Simulation summary

When Ca3(PO4)2 (space group R-3m) is calculated with r2SCAN+rVV10, the unit cell volume (hexagonal axes) is 438.8 Å³, the number of atoms in the cell is 39 and the volume per atom is 11.25 Å³.
When GeBiSbS4 (space group I-4m2) is calculated with GGA-PBEsol, the unit cell volume is 323.8 Å³ and the number of formula units Z is 2.
When CoAg2 (space group Fm-3m, cubic) is calculated with GGA-PBEsol, the unit cell volume is 206.0 Å³ and the number of formula units Z is 4.
We ran r2SCAN+rVV10 on K3LaBi2 (space group P21/m, monoclinic) and found that its unit cell volume is 470.2 Å³ and its number of formula units Z is 2.
We ran GGA-PBEsol on Al2In4N4SbP (space group Cm, monoclinic) and found that its unit cell volume (24 atoms) is 420.1 Å³.
We ran r²SCAN on TiMo4Ga2 (space group Pmmm, orthorhombic) and found that its unit cell volume is 1062 Å³ and its number of atoms in the cell is 70.
When Mo2Si (space group I4/mcm, tetragonal) is calculated with PET-MAD-S 1.6 (machine-learned potential), the unit cell volume (Z = 4) is 172.2 Å³.
When ZnSnN2 (space group P3m1) is calculated with GGA-PBE, the unit cell volume (Z = 1) is 56.19 Å³.